L21 YAu$_{2}$In | PBEsol + SOC | electron-phonon coupling strength 0.81 | relative contribution of the three lowest phonon branches to λ 67 % | superconducting transition temperature 2.0 K | anisotropic superconducting transition temperature 2.2 K | critical temperature T$_{c}$ estimated with McMillan's equation 2.3 K | Allen-Dynes superconducting critical temperature 2.4 K